Within r2SCAN, Ca2AuZnSn2 (space group P-6m2) is found to have a DOS at E_F with SOC of 0.49 per eV per atom. Within r2SCAN, Zr5Ru4Ir (space group P4/mmm) is found to have a DOS at E_F with SOC of 0.34 per eV per atom and a SOC-corrected cohesive energy of 6.62 eV per atom. Ba2InSb2 (space group Cmc21) was studied in r²SCAN+rVV10, where its DOS at E_F with SOC equals 0.30 per eV per atom. Within r2SCAN, BiP5 (space group P21/m) is found to have a DOS at E_F with SOC of 0.08 per eV per atom. La2Au3ZnGa4 (space group P-4m2) was studied in r2SCAN, where its DOS at E_F with SOC equals 0.40 per eV per atom. Within r2SCAN, ZrIr3Si2 (space group C2/m) is found to have a DOS at E_F with SOC of 0.46 per eV per atom and a SOC-corrected cohesive energy of 6.57 eV per atom. Ba2AgAu6Si (space group R-3m) was studied in r2SCAN, where its DOS at E_F with SOC equals 0.42 per eV per atom. Within r2SCAN, Sr2Ca6PtAg (space group Fm-3m) is found to have a DOS at E_F with SOC of 0.62 per eV per atom. Within r2SCAN, YScPt6 (space group P4/mmm) is found to have a DOS at E_F with SOC of 0.75 per eV per atom and a SOC-corrected cohesive energy of 5.91 eV per atom. YTiSb (space group I4/mmm) was studied in r2SCAN, where its DOS at E_F with SOC equals 0.60 per eV per atom. Within r2SCAN, MnPd5Pt6 (space group Immm) is found to have a DOS at E_F with SOC of 1.40 per eV per atom. Mg8Rh2Au (space group C2/m) was studied in r2SCAN, where its DOS at E_F with SOC equals 0.33 per eV per atom. Within r2SCAN, In8Sn3 (space group C2/m) is found to have a DOS at E_F with SOC of 0.44 per eV per atom. Rb2TlCu2F7 (space group I4/mmm) was studied in r2SCAN, where its DOS at E_F with SOC equals 0.16 per eV per atom. Within r2SCAN, Fe2Co3Ir4 (space group C2/m) is found to have a DOS at E_F with SOC of 0.81 per eV per atom and a SOC-corrected cohesive energy of 5.43 eV per atom. Ni3Rh4Ir (space group C2/m) was studied in r2SCAN, where its DOS at E_F with SOC equals 1.14 per eV per atom and its SOC-corrected cohesive energy equals 5.11 eV per atom. Within r2SCAN, Sr2Pt4Ge3Bi (space group P-4m2) is found to have a DOS at E_F with SOC of 0.43 per eV per atom. Ba8IrPdPt2 (space group Cmmm) was studied in r2SCAN, where its DOS at E_F with SOC equals 0.42 per eV per atom. Within r2SCAN, La2PdAu3Al4 (space group P-4m2) is found to have a DOS at E_F with SOC of 0.50 per eV per atom. Within r2SCAN, Pd6Ga2Sb (space group P-62m) is found to have a DOS at E_F with SOC of 0.35 per eV per atom. Within r2SCAN, Li2HfAsP (space group P3m1) is found to have a DOS at E_F with SOC of 0.05 per eV per atom. Ba2ScTaSe6 (space group Fm-3m) was studied in r²SCAN+rVV10, where its DOS at E_F with SOC equals 0.019 per eV per atom. Ba3Ag4Sn4 (space group Immm) was studied in r2SCAN, where its DOS at E_F with SOC equals 0.47 per eV per atom. Within r2SCAN, TaRhP (space group Pnma) is found to have a DOS at E_F with SOC of 0.56 per eV per atom and a SOC-corrected cohesive energy of 6.24 eV per atom.